First-principles data

We ran PBE on double perovskite La2FeCrO6 (R-3) and found that its cell volume V (hexagonal axes, 30 atoms) is 362.4 Å³ and its volume per atom is 12.08 Å³.